With PET-OMat-S (machine-learned potential), we obtain for MnCoB₂ (space group I4̄m2) a unit cell volume of 128.4 Å³ and a number of atoms in the cell of 16. With PBEsol, we obtain for Cs₂KMoBrCl₅ (space group I4mm) a cell volume V of 631.8 Å³ and a number of formula units Z of 2. Calculations on ScCu₃S₃ (space group R3̄) with MACE-MPA-0 (machine-learned potential) yield a unit cell volume (hexagonal axes) of 696.8 Å³ and a number of atoms in the cell of 42. With LDA, we obtain for PbCdS2 (space group P3m1) a cell volume V (Z = 2) of 191.9 Å³. With PET-OMat-S (machine-learned potential), we obtain for GaAl₄N₅ (space group Immm) a unit-cell volume of 173.6 Å³ and a number of formula units Z of 2. With PBE+D3(BJ), we obtain for Ag₂ZnIn₂S₅ (space group P3m1) a volume of the unit cell of 486.4 Å³, a number of formula units Z of 2 and a volume per atom of 24.32 Å³. Calculations on Mg₅S₄Se (space group R3m) with HSE03 yield a cell volume V (hexagonal axes, 30 atoms) of 703.1 Å³. With HSE06, we obtain for Sr₆Bi₃IBr₂ (space group C2/m) a cell volume (24 atoms) of 947.3 Å³. Calculations on ZnBeTe₂ (space group P3m1) with r2SCAN yield a unit-cell volume of 615.1 Å³ and a number of atoms in the cell of 24. With rVV10, we obtain for SnCdSe₂ (space group P6₃mc) a unit cell volume (Z = 2) of 245.2 Å³. Calculations on Mg3Cd2HgS6 (space group P3m1) with r2SCAN+SOC yield a conventional cell volume (12 atoms) of 289.1 Å³. With PBEsol, we obtain for rubidium niobate (space group R3m) a unit cell volume (hexagonal axes, 15 atoms) of 201.2 Å³.